Simulation summary

strontium lutetium gold sulfide SrLuAuS3 in Cmcm / HSE06 (remark: without LO-TO splitting) / top zone-centre optical mode: 314 1/cm
SrCuP in P63/mmc / PET-MAD-S 1.6 (machine-learned potential) (remark: without LO-TO splitting) / top zone-centre optical mode: 248 1/cm
barium strontium manganese sulfide BaSrMnS3 in Pnma / r2SCAN+rVV10 (remark: without LO-TO splitting) / top zone-centre optical mode: 323 1/cm
Nb2Sn intermetallic in Cmmm / PBEsol (remark: without LO-TO splitting) / top zone-centre optical mode: 248 1/cm
mercury cadmium telluride Hg2CdTe3 in Cc / r2SCAN+rVV10 (remark: without LO-TO splitting) / top zone-centre optical mode: 152 1/cm
MgInBi in F-43m / PBEsol (remark: without LO-TO splitting) / top zone-centre optical mode: 196 1/cm
BaEr2MnO5 in Immm / PET-OMat-S (machine-learned potential) (remark: without LO-TO splitting) / top zone-centre optical mode: 780 1/cm
Mn5InAl4 in P4/mmm / MACE-MPA-0 (machine-learned potential) (remark: without LO-TO splitting) / top zone-centre optical mode: 283 1/cm